First-principles data

| Compound | Space group | Theory | Result |
|---|---|---|---|
| Cu2Ba2SbO6 | C2/m, #12 | r2SCAN+U | states at Fermi level with spin-orbit coupling 0.33 per eV per atom |
| Sr2NiPt2 | Immm | r2SCAN | states at Fermi level with spin-orbit coupling 0.42 per eV per atom |
| Pd8Ga2Te | C2/m | r2SCAN | states at Fermi level with spin-orbit coupling 0.44 per eV per atom |
| YbHo2Se4 | Pnma, #62 | r2SCAN+rVV10 | states at Fermi level with spin-orbit coupling 0.71 per eV per atom |
| Ga2PtNiCo2Mn2 | P-4m2, #115 | r2SCAN | states at Fermi level with spin-orbit coupling 0.26 per eV per atom |
| Ba2PbPuS5 | Cmc21 | r2SCAN+rVV10 | states at Fermi level with spin-orbit coupling 0.27 per eV per atom |
| IrPt3S8 | R-3m, #166 | r2SCAN+rVV10 | states at Fermi level with spin-orbit coupling 0.45 per eV per atom; cohesive energy with spin-orbit coupling 4.41 eV/atom |
| La2YCBi | P4/mmm, #123 | r2SCAN+rVV10 | states at Fermi level with spin-orbit coupling 0.65 per eV per atom |
| TlNa2SbSe4 | I-4m2, #119 | r2SCAN+rVV10 | states at Fermi level with spin-orbit coupling 0.21 per eV per atom |
| V2CuTe4 | Fd-3m, #227 | r2SCAN+rVV10 | states at Fermi level with spin-orbit coupling 0.52 per eV per atom |
| Pt5Mg2Ge | Pbam, #55 | r2SCAN | states at Fermi level with spin-orbit coupling 0.13 per eV per atom |
| Pt2MgYSi2 | P-3m1, #164 | r2SCAN | states at Fermi level with spin-orbit coupling 0.36 per eV per atom; cohesive energy with spin-orbit coupling 5.24 eV/atom |
| TaMn2O5 | Cmcm, #63 | r2SCAN+U | states at Fermi level with spin-orbit coupling 0.31 per eV per atom |